According to r²SCAN, CaAu7Zn5 in Imm2 has a compression modulus of 112 GPa.
According to r²SCAN, Tb2MnGa6 in Fm-3m has a n(Tb 5d) per atom summed over filled states of 2.3, an occupied Tb 5d band centre relative to E$_{F}$ of -2.71 eV, a n(Mn 3d) per atom summed over filled states of 5.8, an occupied Mn 3d band centre relative to E$_{F}$ of -2.57 eV, a n(Ga 4s) per atom summed over filled states of 1.1 and an occupied Ga 4s band centre relative to E$_{F}$ of -6.53 eV.
According to HSE06, CaAu4Bi4 in I4/m has an average DOS within approximately ±0.2 eV of the Fermi level of 0.288 states/eV per atom.
According to r2SCAN+U, Cs2NiPd3F12 in C2/m has a net spin moment of 0.00 μB per atom.
According to r2SCAN+rVV10, Cs$_{2}$TlSb$_{2}$Cl$_{9}$ in P$\bar{3}$m1, no. 164 has a ΔE$_{hull}$ of 18 meV/atom, an atomisation energy per atom of 3.04 eV/atom, a mass density of 3.93 g/cm3 and a ΔH$_{f}$ (incl. SOC) of -1.496 eV/atom.
According to r2SCAN+D4, HfO(SeO$_{3}$) in C2/c, no. 15 has a mass density of 5.91 g/cm3 and a ΔE vs. competing phases of 28 meV/atom.
At the r2SCAN+U level, YFeF$_{5}$ in C2/c, no. 15 shows a molecular-field ordering temperature of 8.7 K, a Weiss temperature θ$_{W}$ of -8.7 K, a magnon band width of 1.1 meV and a maximum magnon velocity v$_{max}$ of 0.64 km s⁻¹.
According to r2SCAN+rVV10, the (001) surface of ordered Ba$_{3}$As$_{1.5}$P$_{0.5}$ in P2$_{1}$/c, no. 14 (outermost layer half a layer of Ba$_{2}$As$_{2}$, subsurface 2 Ba) has an outward displacement of the outermost As atoms relative to the slab centre of -0.60 angstrom and an outward displacement of the outermost Ba atoms relative to the slab centre of 0.04 angstrom.
According to r²SCAN, the (010) surface of NaHF2 in Pnnm (ending in F over NaH) has an occupied surface-state level above the bulk VBM of 0.14 eV and a direction-averaged surface stress (tensile positive) of -0.2 N/m.
At the r²SCAN level, Ra$_{2}$CeRuO$_{6}$ in Fm$\bar{3}$m, no. 225 shows a volume of 15.4 Å^3/atom.
According to r²SCAN, RhTaO$_{4}$ in I4$_{1}$md, no. 109 has a second-order elastic constant C$_{11}$ of 519 GPa, a second-order elastic constant C$_{12}$ of 32.1 GPa, a second-order elastic constant C$_{13}$ of 192 GPa, a second-order elastic constant C$_{33}$ of 387 GPa, a second-order elastic constant C$_{44}$ of 97.8 GPa and a second-order elastic constant C$_{66}$ of 32.5 GPa.
According to r2SCAN+SOC, the (100) surface of Ti5Pd in Cmmm (8.7 Å film) has an electron work function of 4.23 eV.
At the r2SCAN+rVV10 level, trigonal Co$_{2}$AlSi$_{2}$(0001) covered by cubic CoSi$_{2}$(111) shows a work of interfacial separation of 3.75 J/m^2, a shortest film–substrate distance of 2.25 angstrom and a contact potential difference Φ(CoSi$_{2}$) − Φ(Co$_{2}$AlSi$_{2}$) of 0.0122 eV.
According to r2SCAN+rVV10, Ba$_{5}$RhBr$_{5}$ in C2/m, no. 12 has a n(Ba 5p) per atom summed over filled states of 5.9, a centre of gravity of the occupied Ba 5p states with respect to the top of the valence band of -14.88 eV, a n(Rh 4d) per atom summed over filled states of 9.0, a centre of gravity of the occupied Rh 4d states with respect to the top of the valence band of -2.15 eV, a n(Br 4p) per atom summed over filled states of 5.8 and a centre of gravity of the occupied Br 4p states with respect to the top of the valence band of -5.81 eV.
According to r²SCAN, NbCrPt5 in Immm has a mass density of 17.45 g/cm3, a ΔE vs. competing phases of 26 meV/atom, an atomisation energy per atom of 6.04 eV/atom and a DOS at E$_{F}$ of 0.58 per eV per atom.
At the r2SCAN+D3(BJ) level, BiIn$_{2}$YTe$_{6}$ in Cm, no. 8 shows an average nearest-neighbor distance at the 6-coordinate Y site of 3.088 angstrom.